DD-RSH-CAM run on 2H-molybdenum disulfide, Ba on the Mo site (remark: further charges may be stable) finished: E_ZPL (electron capture, initial charge 0) = 1.18 eV, lattice relaxation energy for electron capture by the 0 charge state = 0.11 eV, avg. phonon energy (e⁻ capture at q = 0) = 24 meV, lower limit of the Huang-Rhys parameter for electron capture at q = 0 = 4.4, classical CC-diagram barrier to nonradiative electron trapping by a defect of charge 0 = 2.67 eV, photoluminescence peak energy for radiative recombination of a conduction-band electron with the defect in charge state 0 = 1.07 eV
r2SCAN with HSE06 band edges run on β-Mo2O8RbSm, Nb on the Mo site (remark: further charges may be stable) finished: E_ZPL (electron capture, initial charge 0) = 3.64 eV, lattice relaxation energy for electron capture by the 0 charge state = 1.26 eV, avg. phonon energy (e⁻ capture at q = 0) = 56 meV, lower limit of the Huang-Rhys parameter for electron capture at q = 0 = 22.5, classical CC-diagram barrier to nonradiative electron trapping by a defect of charge 0 = 1.12 eV, photoluminescence peak energy for radiative recombination of a conduction-band electron with the defect in charge state 0 = 2.38 eV
r2SCAN+rVV10 with HSE06 band edges run on ordered Hf0.75Zr0.25S2 (R-3m, No. 166), Nb on the Hf site finished: ZPL (h⁺ capture at q = 0) = 1.07 eV, Franck–Condon shift for hole capture at charge 0 = 0.32 eV, avg. phonon energy (h⁺ capture at q = 0) = 33 meV, lower bound to the Huang-Rhys S factor for hole capture at a centre in charge state 0 = 9.8, classical barrier for nonradiative hole capture in charge state 0 = 0.44 eV, E_em (radiative h⁺ capture, initial charge 0) = 0.75 eV
r2SCAN with HSE06 band edges run on cadmium germanium nitride (I-42d, No. 122), Mn on the Ge site finished: E_ZPL (electron capture, initial charge +2) = 1.54 eV, lattice relaxation energy for electron capture by the +2 charge state = 0.33 eV, avg. phonon energy (e⁻ capture at q = +2) = 90 meV, lower limit of the Huang-Rhys parameter for electron capture at q = +2 = 3.7, photoluminescence peak energy for radiative recombination of a conduction-band electron with the defect in charge state +2 = 1.20 eV
r2SCAN with HSE06 band edges run on Al10O16Zn (R3m, No. 160), Li on the Zn site (remark: further charges may be stable) finished: E_ZPL (electron capture, initial charge 0) = 4.98 eV, lattice relaxation energy for electron capture by the 0 charge state = 1.31 eV, avg. phonon energy (e⁻ capture at q = 0) = 78 meV, lower limit of the Huang-Rhys parameter for electron capture at q = 0 = 16.8, classical CC-diagram barrier to nonradiative electron trapping by a defect of charge 0 = 2.58 eV, photoluminescence peak energy for radiative recombination of a conduction-band electron with the defect in charge state 0 = 3.67 eV
r2SCAN with HSE06 band edges run on yttrium pentaphosphate (C2/c, No. 15), N on the O site, Wyck. 8f, x/a = 0.24, y/b = 0.24, z/c = 0.64 (remark: further charges may be stable) finished: E_ZPL (electron capture, initial charge 0) = 5.32 eV, lattice relaxation energy for electron capture by the 0 charge state = 1.17 eV, avg. phonon energy (e⁻ capture at q = 0) = 100 meV, lower limit of the Huang-Rhys parameter for electron capture at q = 0 = 11.8, classical CC-diagram barrier to nonradiative electron trapping by a defect of charge 0 = 3.65 eV, photoluminescence peak energy for radiative recombination of a conduction-band electron with the defect in charge state 0 = 4.14 eV
r2SCAN with HSE06 band edges run on BeSe4Zn3 (P-43m, No. 215), antisite Se on the Zn sublattice (remark: further charges may be stable) finished: ZPL (h⁺ capture at q = -2) = 1.85 eV, Franck–Condon shift for hole capture at charge -2 = 0.64 eV, avg. phonon energy (h⁺ capture at q = -2) = 18 meV, lower bound to the Huang-Rhys S factor for hole capture at a centre in charge state -2 = 35.6, classical barrier for nonradiative hole capture in charge state -2 = 0.58 eV, E_em (radiative h⁺ capture, initial charge -2) = 1.21 eV
r2SCAN with HSE06 band edges run on neodymium iodate (P21/c, No. 14), O vacancy defect, at (0.33, 0.59, 0.88) on a 4e lattice site (remark: further charges may be stable) finished: E_ZPL (electron capture, initial charge +1) = 3.10 eV, lattice relaxation energy for electron capture by the +1 charge state = 1.09 eV, avg. phonon energy (e⁻ capture at q = +1) = 49 meV, classical CC-diagram barrier to nonradiative electron trapping by a defect of charge +1 = 0.92 eV, photoluminescence peak energy for radiative recombination of a conduction-band electron with the defect in charge state +1 = 2.01 eV, emission linewidth at 300 K for electron capture by the +1 charge state = 0.64 eV
r2SCAN with HSE06 band edges run on Bi3In5S12 (C2/m, No. 12), Sn on the Bi site, 4i position, fractional coordinates 0.45, 0, 0.29 finished: E_ZPL (electron capture, initial charge 0) = 1.36 eV, lattice relaxation energy for electron capture by the 0 charge state = 0.52 eV, avg. phonon energy (e⁻ capture at q = 0) = 24 meV, lower limit of the Huang-Rhys parameter for electron capture at q = 0 = 21.4, classical CC-diagram barrier to nonradiative electron trapping by a defect of charge 0 = 0.34 eV, photoluminescence peak energy for radiative recombination of a conduction-band electron with the defect in charge state 0 = 0.84 eV